Calculated properties

crystal, symmetry, theory, band gap of the r2SCAN starting point for G0W0 [eV]
Cu4Mo5O17, P-1, derived from DFT (r2SCAN), 0.88